[rev-vdW-DF2] B4C2Sn (space group R3m): unit-cell volume (hexagonal axes) = 198.0 Å³, number of atoms in the cell = 21, volume per atom = 9.430 Å³
[optB86b-vdW] trigonal NaLiBe2P2 (space group P-3m1, no. 164): volume of the conventional unit cell = 92.26 Å³, number of atoms in the cell = 6
[GGA-PBEsol] orthorhombic Li2YTe2F (space group Cmmm, no. 65): volume of the conventional unit cell (Z = 2) = 313.6 Å³, volume per atom = 26.14 Å³
[MS0] tetragonal ScRh2NiB (space group P4/mmm, no. 123): volume of the conventional unit cell = 64.60 Å³, number of atoms in the cell = 5
[GGA-PBEsol] monoclinic Pb5Se3Te2 (space group C2/m, no. 12) (remark: doubtful: it relaxed to a cell whose proportions differ from the given one's by over 8%): volume of the conventional unit cell = 606.5 Å³, number of formula units Z = 2
[r²SCAN] monoclinic MoPt (space group P2_1/m, no. 11): cell volume V = 61.42 Å³, number of atoms in the cell = 4, volume per atom = 15.36 Å³
[r²SCAN] Mg7Cu2Ga2 (space group C2/m): cell volume V = 409.9 Å³, number of formula units Z = 2
[r²SCAN] rhombohedral Sc4Ni2RhAu (space group R-3m, no. 166): unit cell volume (hexagonal axes) = 405.8 Å³, number of formula units Z = 3
[r²SCAN] tetragonal UNTe (space group P4/nmm, no. 129): cell volume = 131.3 Å³, number of atoms in the cell = 6, volume per atom = 21.89 Å³
[r²SCAN] tetragonal Hf4GeSi (space group I422, no. 97): unit cell volume = 226.4 Å³, number of formula units Z = 2, volume per atom = 18.86 Å³
[r²SCAN] hexagonal ZnTe (space group P6_222, no. 180): cell volume V (Z = 3) = 155.5 Å³, volume per atom = 25.91 Å³
[r²SCAN] monoclinic KCuF4 (space group C2/m, no. 12): unit cell volume = 196.7 Å³, number of atoms in the cell = 12